Computed values

With r²SCAN, we obtain for Ru3Al2Ge (P-3m1) a unit cell volume of 79.56 Å³ and a number of atoms in the cell of 6.
With r²SCAN, we obtain for LaAgAlTaO6 (F-43m) a unit cell volume of 463.2 Å³ and a number of atoms in the cell of 40.
Calculations on GeBrCl (P3m1) with r²SCAN yield a unit-cell volume of 86.70 Å³, a number of atoms in the cell of 3 and a volume per atom of 28.90 Å³.
Calculations on KInTe2 (I4/mcm, tetragonal) with r²SCAN yield a conventional cell volume of 563.4 Å³ and a number of atoms in the cell of 16.
With r²SCAN, we obtain for Pt11Zn5 (P2/m, monoclinic) a cell volume of 234.4 Å³ and a number of atoms in the cell of 16.
With HSE, we obtain for Cs2PbClBr5 (I4mm, tetragonal) a cell volume V (18 atoms) of 695.6 Å³ and a volume per atom of 38.64 Å³.
Calculations on pyrite-type RuO2 with PET-OMat-S (machine-learned potential) yield a unit cell volume (12 atoms) of 116.1 Å³.
Calculations on TiRh2Sn (Fmmm, orthorhombic) with HSE yield a conventional cell volume (16 atoms) of 245.2 Å³.
Calculations on Mo2RhPt (Pmmm) with PET-MAD-S 1.6 (machine-learned potential) yield a conventional cell volume (4 atoms) of 59.21 Å³ and a volume per atom of 14.80 Å³.
Calculations on KCa2Ni2Ru4Si2P4 (I4/mmm, tetragonal) with r²SCAN yield a conventional cell volume (Z = 2) of 513.3 Å³ and a volume per atom of 17.11 Å³.
Calculations on Y3TiO6 (R3, rhombohedral) with CHGNet 0.3.0 (machine-learned potential) yield a volume of the unit cell (hexagonal axes, Z = 3) of 411.9 Å³ and a volume per atom of 13.73 Å³.
Calculations on Li2CaSn (Fm-3m, cubic) with r²SCAN yield a volume of the conventional unit cell of 331.2 Å³, a number of atoms in the cell of 16 and a volume per atom of 20.70 Å³.
Calculations on Fe2CoPt (P-6m2) with PET-OMat-S (machine-learned potential) yield a unit-cell volume of 51.27 Å³ and a number of formula units Z of 1.
With r²SCAN, we obtain for NiCu8 (I4/mmm) a volume of the unit cell (18 atoms) of 203.2 Å³ and a volume per atom of 11.29 Å³.
Calculations on ordered Ge0.25Si0.75 (P-4m2, tetragonal) with GGA-PBE yield a unit cell volume (4 atoms) of 85.09 Å³.
With r²SCAN, we obtain for ThSe (Fm-3m, cubic) a unit cell volume (Z = 4) of 209.9 Å³.